We ran SevenNet-l3i5 (machine-learned potential) on RhNi₂Al₃ (P3̄m1) and found that its unit cell volume (6 atoms) is 75.94 Å³ and its volume per atom is 12.66 Å³. When Li₂MgSc₄Ge₂Si₆O₂₄ (P1̄) is calculated with r²SCAN, the cell volume is 464.1 Å³, the number of formula units Z is 1 and the volume per atom is 11.90 Å³. When Pd6GaSb (P4/mmm) is calculated with r²SCAN, the conventional cell volume (8 atoms) is 123.3 Å³. We ran GGA-PBEsol on Hf3Ni3Sb4 (I-43d) and found that its cell volume is 724.4 Å³ and its number of atoms in the cell is 40.